First-principles data

At the r²SCAN+rVV10 level, Ta3Ni (Pm-3n, #223) shows a volume of the unit cell of 128.7 Å³, a number of formula units Z of 2 and a volume per atom of 16.09 Å³.
At the r²SCANh level, AlSi3P (Cc, #9) shows a volume of the unit cell (Z = 4) of 409.8 Å³ and a volume per atom of 20.49 Å³.
According to r²SCAN, Rb2Pb2O3 (I213, #199) has a volume of the unit cell of 673.7 Å³, a number of formula units Z of 4 and a volume per atom of 24.06 Å³.
At the GGA-PBEsol level, In5Sn (C2/m) shows a volume of the unit cell of 304.5 Å³ and a number of formula units Z of 2.
At the GGA-PBEsol level, Co2InGe (Fm-3m) shows a volume of the unit cell (16 atoms) of 212.8 Å³.
At the HSE level, HfAlN (P4/nmm, #129) shows a volume of the unit cell of 80.68 Å³ and a number of atoms in the cell of 6.
According to r²SCAN, Hf6FeRh5 (Cmmm, #65) has a volume of the unit cell (24 atoms) of 409.0 Å³.
At the r²SCAN level, InGaTe2 (P-3m1) shows a volume of the unit cell of 277.1 Å³, a number of formula units Z of 2 and a volume per atom of 34.64 Å³.
At the r²SCAN+D3(BJ)-ATM+SOC level, Mg6In2N (Fm-3m, #225) shows a volume of the unit cell (36 atoms) of 677.5 Å³ and a volume per atom of 18.82 Å³.
According to HSE, Ti4SnO10 (P-1, #2) has a volume of the unit cell (30 atoms) of 320.4 Å³.
According to MACE-MPA-0+D3(BJ) (machine-learned potential), AsBi3P2 (Cm, #8) has a volume of the unit cell of 318.8 Å³ and a number of formula units Z of 2.
At the PET-MAD-S 1.6+D3(BJ) (machine-learned potential) level, CuHg2BSe4 (C2, #5) shows a volume of the unit cell of 353.5 Å³, a number of formula units Z of 2 and a volume per atom of 22.09 Å³.